Simulation summary

Q: What does WC give for body-centered cubic Ta?
A: The calculated E_gap is 0.00 eV.
In the lab, it shows a band gap of 0 eV (a metal, no gap).

Q: What does mBEEF give for Rb2AgHoF6 (space group P4/mmm) (remark: doubtful: it includes the strain energy of another functional's geometry)?
A: The energy relative to the I4/m ordering is 59.57 meV/atom.

Q: What does MACE-MPA-0 (machine-learned potential) give for Ni₂Pd₁₃ (space group P1̄)?
A: The arithmetic mean of the Voigt and Reuss shear moduli is 49.17 GPa, the aggregate Young's modulus Y (VRH) is 133.0 GPa, the isotropic Poisson ratio (VRH) is 0.352, the speed of sound (longitudinal, polycrystalline) is 4.402 km/s, the shear sound speed (polycrystalline) is 2.102 km/s and the elastic-constant Debye temperature TD is 285.8 K.

Task: estimate the r2SCAN+rVV10 result for CdMg₄Te₅ (space group P3m1).
Answer: shear modulus G 13 GPa and Young modulus 35 GPa